DFT results

Task: estimate the r2SCAN result for tetragonal FeCuN (P4/nmm, no. 129) (remark: doubtful).
Answer: lowest zone-centre optic mode frequency (negative when imaginary) 82.66 cm⁻¹

Q: What does HSE06 give for Tl3Ho2ScSe6 (C2/m) (remark: 4f levels left out)?
A: The calculated min. direct gap is 1.96 eV, the calculated SOC-corrected band gap is 1.39 eV and the calculated Eg^dir (with SOC) is 1.79 eV.